First-principles data

Rb₂TlScCl₆ [No. 225]
functional: DFT (PBEsol)
conventional cell volume (40 atoms): 1283 Å³
volume per atom: 32.06 Å³

LiCu₃AgZn₄ [No. 44]
functional: DFT (r2SCAN)
cell volume V (Z = 2): 238.4 Å³
volume per atom: 13.24 Å³

Nb4As3Se [P-6m2]
functional: DFT (PBEsol)
volume of the conventional unit cell: 137.4 Å³
number of formula units Z: 1
volume per atom: 17.17 Å³

Be₂AlSbTe₂ [No. 9]
functional: r²SCAN+rVV10
unit cell volume (Z = 4): 590.9 Å³
volume per atom: 24.62 Å³